Calculated properties

Calculations on ZnPb<sub>3</sub>Se<sub>2</sub>Te<sub>2</sub> (space group Amm2, orthorhombic) with HISS yield a unit cell volume (Z = 2) of 497.3 Å³.

With PBEsol, we obtain for W<sub>2</sub>TaNb (space group Cmm2, orthorhombic) a unit-cell volume of 132.2 Å³ and a number of atoms in the cell of 8.

Calculations on FeCo (space group P-6m2, hexagonal) with PBEsol yield a conventional cell volume (Z = 1) of 19.63 Å³.

With PET-OMAD-S (machine-learned potential), we obtain for MgZn3F8 (space group Immm) a volume of the unit cell of 275.4 Å³ and a number of formula units Z of 2.

With PBEsol, we obtain for HgAgNaO<sub>2</sub> (space group I4mm, tetragonal) a unit cell volume (10 atoms) of 152.7 Å³.

Calculations on barium tin tetrafluoride (space group P4/mmm, tetragonal) with MS1 yield a unit cell volume (6 atoms) of 109.7 Å³.

Calculations on MgP<sub>2</sub> (space group Pna2<sub>1</sub>, orthorhombic) with HSEsol yield a volume of the conventional unit cell of 272.4 Å³, a number of atoms in the cell of 12 and a volume per atom of 22.70 Å³.

With vdW-DF3-opt2, we obtain for Sr-åkermanite (Sr2MgSi2O7) (space group P-421m) a unit cell volume (24 atoms) of 332.4 Å³ and a volume per atom of 13.85 Å³.

Calculations on TbAlH6 (space group R-3) with r2SCAN yield a unit cell volume (hexagonal axes, Z = 3) of 201.1 Å³ and a volume per atom of 8.380 Å³.

Calculations on BaSbTe<sub>2</sub>F (space group P4/mmm, tetragonal) with PET-MAD-S 1.6 (machine-learned potential) yield a unit cell volume of 156.9 Å³ and a number of atoms in the cell of 5.

With GFN1-xTB (tight binding), we obtain for NiCoSi<sub>4</sub> (space group C2/m, monoclinic) a cell volume (Z = 4) of 340.2 Å³.

With PBE+U, we obtain for OsCrBa<sub>2</sub>O<sub>6</sub> (space group P6<sub>3</sub>mc, hexagonal) a unit-cell volume (20 atoms) of 277.0 Å³ and a volume per atom of 13.85 Å³.

Calculations on SrPd(IO3)4 (space group P1) with r2SCAN yield a unit-cell volume of 290.7 Å³ and a number of formula units Z of 1.

With HSE06, we obtain for Al<sub>2</sub>InLi<sub>3</sub>Se<sub>6</sub> (space group I-4, tetragonal) a conventional cell volume of 1162 Å³ and a number of atoms in the cell of 48.

Calculations on indium oxide bromide (space group Pmmn, orthorhombic) with r²SCAN+rVV10 yield a volume of the unit cell of 127.4 Å³, a number of formula units Z of 2 and a volume per atom of 21.24 Å³.

With HSE06, we obtain for LaSi<sub>5</sub> (space group Immm, orthorhombic) a volume of the unit cell of 221.9 Å³ and a number of atoms in the cell of 12.